Formula; Symmetry; Functional; Remark; Magnetic moment per formula unit [μB]
WRePt₂; Cmcm, #63; r²SCAN; -; 0.00
BaCuMnSe3; Cmcm; r2SCAN+rVV10; -; 4.03
MnRhAs; P-62m, #189; GGA-PBEsol; other calculations of this phase find no net moment; 3.16
BaAg2O2; I41/amd; HSEsol; -; 0.00
GdRe₄GeSi; Amm2, #38; r²SCAN; -; 0.00
YInFe₂O₆; R32, #155; WC; another spin order may be lower; 5.95
AlB2-type ThNi₂; -; r²SCAN; -; 0.00
Mn₃Al₅; I4/mmm, #139; r²SCAN; -; 2.79
Zr₃Co₅Si; P-3m1, #164; GGA-PBEsol; -; 0.00
Ba₂NiRhSi₂; P-4m2, #115; r2SCAN+rVV10; -; 0.00
CdIn₃AsSe₄; R3m, #160; r2SCAN+rVV10; -; 0.00
BaMnP₂O₇; P-1, #2; r²SCAN; -; 0.00
Pd2TlTe; P-6m2; r2SCAN+rVV10; -; 0.00
IrCu₂Ni; P3m1, #156; GGA-PBE; another spin order may be lower; 0.75
Mg₂AuZn; P2₁/m, #11; r²SCAN; -; 0.00
CrIn₂S₄; Imma, #74; GGA-PBEsol; other calculations of this phase find no net moment; 3.19
CrFe₅Al₆; Cmmm, #65; r²SCAN; -; 0.01
Fe₃Co₄Ni₃; P3m1, #156; GGA-PBEsol; "doubtful; another spin order may be lower"; 8.66
Mg₂ZrSe₄; Cmmm, #65; r2SCAN+rVV10; -; 0.00
D022 VPt₃; I4/mmm, #139; r²SCAN; other calculations of this phase find no net moment; 1.04
Sr₃PdO₄; Pnma, #62; r2SCAN+rVV10; -; 0.00
Cs3ErS3; C2/m; r2SCAN+rVV10; 4f moments left out; 0.00
LaPdP; P6₃/mmc, #194; r2SCAN+rVV10; -; 0.00
Ca4P2Se; Pbam; r²SCAN; -; 0.00
Zr₆Al₂O; Fm-3m, #225; r²SCAN; -; 0.00
Cu2Sb-type MnAlGe; P4/nmm; GGA-PBEsol; -; 1.75
Lu₃BiO₄Cl₄; P4mm, #99; r2SCAN+rVV10; -; 0.00
Bi₃Sb₅Te₂Se₇S₃; P2₁/m, #11; r2SCAN+rVV10; -; 0.00
orthorhombic BiSbSe₃; -; vdW-DF-cx; -; 0.00
RaLa₂SnOS; P4/nmm, #129; r2SCAN+rVV10; -; 0.00
FeBeSi; Fdd2; r²SCAN; -; 0.00
CuMg₂O₃; Immm, #71; r2SCAN+U; -; 0.00